Simulation summary

DD-RSH-CAM predicts that interstitial H in lithium tin selenide (Li2SnSe3) [Cc, monoclinic] has a (+/-) defect level above the top of the valence band of 2.16 eV and a (+/-) defect level below the bottom of the conduction band of 0.72 eV.